Simulation summary

DFT (PBEsol) predicts that PtCu2 (Fd-3m) has a lowest optical phonon at the zone centre (negative if imaginary) of 56.63 cm⁻¹, a mean linear thermal expansion coefficient at 300 K of 13.99 10⁻⁶/K, a mean Grüneisen parameter at 300 K of 2.763, a heat capacity at constant pressure at 300 K of 73.68 J/(mol K) and an entropy at 298.15 K of 109.47 J/(mol K).
As measured, GeO2 (amorphous, fused GeO2) has a linear thermal expansion coefficient of 7.6 10⁻⁶/K. As measured, GeO2 (hexagonal, P3121) has a heat capacity of 12.45 cal/(mol K) (298.15 K). As measured, GeO2 (phase not stated) has a standard entropy of 39.7 J/(mol K) (298 K). As measured, GeO2 (rutile, P42/mnm) has a Grüneisen parameter of 1.166 (293 K, thermal, from Hill average bulk modulus, ultrasonic pulse). PET-OMAD-S (machine-learned potential) gives germania (GeO2) (I41/amd) a lowest optical phonon at the zone centre (negative if imaginary) of 191.3 cm⁻¹, a mean linear thermal expansion coefficient at 300 K of 4.935 10⁻⁶/K, a mean Grüneisen parameter at 300 K of 0.930, a heat capacity at constant pressure at 300 K of 53.22 J/(mol K) and an entropy at 298.15 K of 47.61 J/(mol K).
DFT (PBEsol) gives CuScAs2 (P4/nmm) a lowest optical phonon at the zone centre (negative if imaginary) of 85.72 cm⁻¹, a mean linear thermal expansion coefficient at 300 K of 14.02 10⁻⁶/K, a mean Grüneisen parameter at 300 K of 1.830, a heat capacity at constant pressure at 300 K of 97.24 J/(mol K) and an entropy at 298.15 K of 132.64 J/(mol K).
DFT (PBEsol) gives barium digermanide (BaGe2) (P-3m1) a lowest optical phonon at the zone centre (negative if imaginary) of 103.7 cm⁻¹, a heat capacity at constant pressure at 300 K of 73.83 J/(mol K) and an entropy at 298.15 K of 122.43 J/(mol K).
PET-OMAD-S (machine-learned potential) predicts that Cd2CaAs2 (P-3m1) has a lowest optical phonon at the zone centre (negative if imaginary) of 64.54 cm⁻¹, a mean linear thermal expansion coefficient at 300 K of 15.46 10⁻⁶/K, a thermal expansion coefficient across the c axis at 300 K of 11.88 10⁻⁶/K, a thermal expansion coefficient along the c axis at 300 K of 22.63 10⁻⁶/K, a mean Grüneisen parameter at 300 K of 1.431 and a heat capacity at constant pressure at 300 K of 122.85 J/(mol K).
PET-OMAD-S (machine-learned potential) gives ZnHg2Te3 (I-4m2) a lowest optical phonon at the zone centre (negative if imaginary) of 19.45 cm⁻¹, a mean linear thermal expansion coefficient at 300 K of 8.206 10⁻⁶/K, a mean Grüneisen parameter at 300 K of 0.848, a heat capacity at constant pressure at 300 K of 147.18 J/(mol K) and an entropy at 298.15 K of 299.70 J/(mol K).
PET-OMAD-S (machine-learned potential) gives Al3NAs2 (I-4m2) a lowest optical phonon at the zone centre (negative if imaginary) of 84.04 cm⁻¹, a mean linear thermal expansion coefficient at 300 K of 7.712 10⁻⁶/K, a mean Grüneisen parameter at 300 K of 1.067, a heat capacity at constant pressure at 300 K of 126.48 J/(mol K) and an entropy at 298.15 K of 139.08 J/(mol K).
In the lab, BeSO4 (I-4) shows a heat capacity of 85.8 J/(mol K) (α, tetragonal) and a standard entropy of 77.97 J/(mol K) (298 K). DFT (PBEsol) predicts that beryllium sulfate (BeSO4) (I-4) has a lowest optical phonon at the zone centre (negative if imaginary) of 170.2 cm⁻¹, a thermal expansion coefficient across the c axis at 300 K of 23.98 10⁻⁶/K, a mean Grüneisen parameter at 300 K of 0.629, a heat capacity at constant pressure at 300 K of 86.52 J/(mol K) and an entropy at 298.15 K of 79.68 J/(mol K).